DFT results

- ZnIn2TeSe3 in #1: r²SCAN+rVV10 and r²SCAN (remark: signs depend on the cell's orientation) piezoelectric stress constant (e21) 0.03 C/m², piezoelectric stress constant (e22) 0.03 C/m², piezoelectric stress constant (e23) 0.02 C/m², piezoelectric stress constant (e24) -0.09 C/m², piezoelectric stress constant (e25) -0.17 C/m², piezoelectric stress constant (e26) 0.02 C/m²
- HfZr2Ni4Bi4 in I-42m: DFT (r2SCAN) (remark: signs depend on the cell's orientation) piezoelectric stress constant (e14) -0.14 C/m², piezoelectric stress constant (e36) -0.12 C/m²
- Ga4SnSe7 in Pc: r²SCAN+rVV10 and r²SCAN (remark: signs depend on the cell's orientation) piezoelectric stress constant (e31) -0.04 C/m², piezoelectric stress constant (e32) 0.19 C/m², piezoelectric stress constant (e33) -0.07 C/m², piezoelectric stress constant (e35) -0.10 C/m²
- TmFeO3 in #185: r²SCAN+U and PBEsol+U (remark: signs depend on the cell's orientation) piezoelectric stress constant (e15) 0.07 C/m², piezoelectric stress constant (e31) 0.02 C/m², piezoelectric stress constant (e33) -0.09 C/m²
- Ag2MgGeO4 in I-4: DFT (r2SCAN) (remark: signs depend on the cell's orientation) piezoelectric stress constant (e14) 0.46 C/m², piezoelectric stress constant (e15) -0.04 C/m², piezoelectric stress constant (e31) -0.27 C/m², piezoelectric stress constant (e36) 0.21 C/m²
- BaFe2(PO4)2 in #1: r²SCAN+U and HSE06 (remark: signs depend on the cell's orientation) piezoelectric stress constant (e31) 0.05 C/m², piezoelectric stress constant (e32) -0.06 C/m², piezoelectric stress constant (e33) -0.02 C/m², piezoelectric stress constant (e34) -0.07 C/m², piezoelectric stress constant (e35) -0.08 C/m², piezoelectric stress constant (e36) -0.02 C/m²
- CoMnP2O7 in #1: r²SCAN+U and HSE06 (remark: signs depend on the cell's orientation) piezoelectric stress constant (e21) -0.19 C/m², piezoelectric stress constant (e22) 0.07 C/m², piezoelectric stress constant (e23) -0.32 C/m², piezoelectric stress constant (e24) -0.01 C/m², piezoelectric stress constant (e25) 0.12 C/m², piezoelectric stress constant (e26) 0.04 C/m²
- MoO3 in #173: DFT (r2SCAN) (remark: signs depend on the cell's orientation) piezoelectric stress constant (e14) 1.07 C/m², piezoelectric stress constant (e15) -2.69 C/m², piezoelectric stress constant (e31) -0.72 C/m², piezoelectric stress constant (e33) -1.81 C/m²
- LaYCu2O2Se2 in #99: DFT (r2SCAN) (remark: signs depend on the cell's orientation) piezoelectric stress constant (e15) -0.62 C/m², piezoelectric stress constant (e31) -0.30 C/m², piezoelectric stress constant (e33) 0.03 C/m²
- CuCo4GaS8 in #216: DFT (r2SCAN) (remark: signs depend on the cell's orientation) piezoelectric stress constant (e14) 0.08 C/m²
- AgInAl4Te8 in #5: r²SCAN+rVV10 and r²SCAN (remark: signs depend on the cell's orientation) piezoelectric stress constant (e14) -0.02 C/m², piezoelectric stress constant (e16) 0.10 C/m², piezoelectric stress constant (e21) 0.11 C/m², piezoelectric stress constant (e22) -0.03 C/m², piezoelectric stress constant (e23) -0.10 C/m², piezoelectric stress constant (e25) -0.02 C/m²
- B4C in Cm: DFT (r2SCAN) (remark: signs depend on the cell's orientation) piezoelectric stress constant (e11) 0.06 C/m², piezoelectric stress constant (e12) -0.06 C/m², piezoelectric stress constant (e13) -0.01 C/m², piezoelectric stress constant (e15) 0.06 C/m², piezoelectric stress constant (e24) 0.23 C/m², piezoelectric stress constant (e26) -0.20 C/m²
- ordered CdTe0.8S0.2 in #160: r²SCAN+rVV10 and r²SCAN (remark: signs depend on the cell's orientation) piezoelectric stress constant (e15) 0.06 C/m², piezoelectric stress constant (e22) 0.07 C/m², piezoelectric stress constant (e31) 0.03 C/m², piezoelectric stress constant (e33) -0.20 C/m²